DFT results

Formula  Symmetry  Method  ε_2^inter(0.5 eV)  ε_2^inter(0.75 eV)  ε_2^inter(1 eV)  ε_2^inter(1.25 eV)  ε_2^inter(1.5 eV)  ε_2^inter(2 eV)
Y₄PtAsSe₂  P2/m  r2SCAN  45  24  8.9  5.2  4.6  2.9